Task: estimate the HSE result for nitrogen incorporated on the oxygen sublattice in Sc₄In₂O₉ [P-3c1] (crystallographic site 6f, (x, y, z) = (0.31, 0, 0.25)) (remark: further charges may be stable).
Answer: (+3/+2) defect level above the top of the valence band 1.33 eV, (+3/+2) defect level below the bottom of the conduction band 4.10 eV, (+2/0) defect level above the top of the valence band 1.62 eV, (+2/0) defect level below the bottom of the conduction band 3.80 eV, (0/-1) defect level above the top of the valence band 2.23 eV and (0/-1) defect level below the bottom of the conduction band 3.20 eV

Q: What does HSE give for arsenic incorporated on the silicon sublattice in Cd₃SiO₅ (tricadmium silicate) [P4/nmm]?
A: The (+1/0) defect level above the top of the valence band is 2.50 eV and the (+1/0) defect level below the bottom of the conduction band is 0.02 eV.